DFT (PBEsol) run on EuCaMgPAs (No. 36) finished: ΔEf = -1.10 eV/atom
r²SCAN with HSE06 band edges run on inverse spinel Zn2SnO4 (No. 91), point defect V_{Sn}, at the allowed chemical potentials that minimize its formation energy (remark: further charges may be stable) finished: formation energy with the Fermi level at midgap = 6.27 eV
DFT (r2SCAN) run on Th4CN3 (No. 221), (310)-oriented surface finished: γ_surf = 1.45 J m⁻²
SevenNet-0 (machine-learned potential) run on ordered La3As1.5P0.5 (No. 8), uniaxially strained by +0.5% along [100] finished: lowest optical phonon frequency at Γ (imaginary shown as negative) = 51.65 cm-1
DFT (r2SCAN) run on YCrS3 (Pnma) finished: elastic tensor component C44 = 32.3 GPa, elastic tensor component C55 = 63.8 GPa, elastic tensor component C66 = 57.6 GPa
DFT (r2SCAN) run on Mg2Ir2Si (No. 15) finished: nearest-neighbour Ir–Si distance = 2.31 Å, nearest-neighbour Mg–Ir distance = 2.73 Å
DFT (r2SCAN) run on Mg2RhZn (No. 63) finished: zinc electric field gradient (Vzz) = -13.0 ×10²¹ V/m², EFG asymmetry parameter η at the Zn site = 0.11, unsigned quadrupole coupling constant (QCC) of Zn = 38.3 MHz, highest nuclear quadrupole resonance frequency of zinc = 11.5 MHz
DFT (r2SCAN) run on FrInPb (No. 129) finished: calculated energy gap = 0.00 eV
DFT (PBEsol) run on K2BeGeCl6 (R3) (remark: without LO-TO splitting) finished: highest optical phonon frequency at Γ = 719 cm-1
r²SCAN+U+rVV10 run on NaCd2MnBr8 (No. 10) finished: E_above_hull = 76 meV/atom, crystal density = 4.62 g/cm^3
hybrid DFT (HSE06) run on FrPH4 (No. 63) finished: calculated energy gap = 3.24 eV
DFT (r2SCAN) run on FeCo6Ni (Fm-3m) finished: largest atom-resolved magnetic moment = 2.90 μ_B, spontaneous magnetization = 1.95 T, spin polarization ratio at the Fermi energy (absolute value) = 60 %, energy change from FM to the most stable non-FM ordering = 135 meV per magnetic atom